Computed values

With r2SCAN+rVV10, we obtain for Cd4SbPI2 [Pc] a net spin moment of 0.00 μB per atom.